| compound | symmetry | case | functional | remark | result | experimental value |
|---|---|---|---|---|---|---|
| GeMn2NY | Cmcm | - | r2SCAN | - | 11 component of the elastic stiffness tensor in Voigt notation 165 GPa; 12 component of the elastic stiffness tensor in Voigt notation 74.0 GPa; 13 component of the elastic stiffness tensor in Voigt notation 68.1 GPa; 22 component of the elastic stiffness tensor in Voigt notation 161 GPa; 23 component of the elastic stiffness tensor in Voigt notation 53.0 GPa; 33 component of the elastic stiffness tensor in Voigt notation 205 GPa | - |
| ilmenite-type LiNbO3 | R-3 | +1% biaxial strain in the (0001) plane, other dimensions held | HSE06+BSE | - | ground-state direct-exciton binding energy 1.016 eV; energy of the lowest optically active exciton 4.478 eV; real part of the complex refractive index at 589 nm with excitonic effects 2.215 | unstrained LiNbO3 (R3c): refractive index = 2.286 (single crystal, n0) |
| CuSiAsS | R3m | electrons | r2SCAN + spin-orbit coupling | The undoped crystal's own electrons and holes change the coefficient by 10 μV/K or more up to 10¹⁹ per cm³ at 600 K and up to 10¹⁹ at 900 K, and the second set's often at heavier doping and lower temperature too. Those values hang on the gap, and on giving electrons and holes the same relaxation time. r2SCAN usually makes a gap too narrow. HSE06 gives these bands a gap of 0.99 eV | maximum power factor per unit relaxation time (PF/τ) at 300 K 16 ×10¹⁰ W/(m K² s); maximum power factor per unit relaxation time (PF/τ) at 600 K 58 ×10¹⁰ W/(m K² s); maximum power factor per unit relaxation time (PF/τ) at 900 K 110 ×10¹⁰ W/(m K² s) | - |
| MoPd | Pmma | +4.5% (100) biaxial strain | EAM (force field) | - | strain energy 40.42 meV per atom; mean biaxial stress (tension positive) 8.414 GPa | - |